Calculated properties

crystal & space group & theory & result \\
\hline
monoclinic Cu$_4$Cd$_2$Si$_2$Te$_3$S$_5$ & Pm & SevenNet-l3i5+D3(BJ) (machine-learned potential) & volume of the conventional unit cell (16 atoms) 346.8 Å³ \\
Ag3InAl2Se6 & I-4 & DFT (PBEsol) & volume of the conventional unit cell (Z = 4) 1206 Å³ \\
monoclinic Sr$_7$Ca$_3$ & C2/m & r2SCAN meta-GGA & volume of the conventional unit cell 1036 Å³; number of formula units Z 2; volume per atom 51.79 Å³ \\
cubic Ba$_2$As & Fm$\bar{3}$m & r2SCAN meta-GGA & volume of the conventional unit cell 482.7 Å³; number of formula units Z 4; volume per atom 40.23 Å³ \\